{"compound": "Ba₂SiSe₃S", "space_group": "P2₁/m, #11", "system": "CB electrons", "method": "r2SCAN with spin–orbit coupling", "Seebeck coefficient at 900 K (doping 1e+18 per cm³) [μV/K]": -690, "Seebeck coefficient at 900 K (doping 1e+19 per cm³) [μV/K]": -492, "Seebeck coefficient at 900 K (doping 1e+20 per cm³) [μV/K]": -298, "Seebeck coefficient at 900 K (doping 1e+21 per cm³) [μV/K]": -130}
{"compound": "NiGe₄", "space_group": "I4/mmm, #139", "method": "r²SCAN", "field gradient Vzz (Ni) [×10²¹ V/m²]": -0.38, "field gradient's asymmetry (Ni)": 0.00, "quadrupole coupling size (Ni) [MHz]": 1.49, "highest NQR line (Ni) [MHz]": 0.747, "field gradient Vzz (Ge) [×10²¹ V/m²]": 5.49, "field gradient's asymmetry (Ge)": 0.24}
{"compound": "CV₂", "space_group": "P3̄m1, #164", "system": "Sb incorporated on the vanadium sublattice (Sb_V), sublattice concentration 1/18", "method": "HSE", "remark": "doubtful: the average over energy may be far from the value at the Fermi level itself, and can even change the other way", "density of states within about 0.4 eV of the Fermi level [states/eV per atom]": 0.370}
{"compound": "Cr4Mn", "space_group": "I4/m", "method": "r²SCAN", "mean Bader charge (Cr) [e]": 0.03, "mean Bader charge (Mn) [e]": -0.12}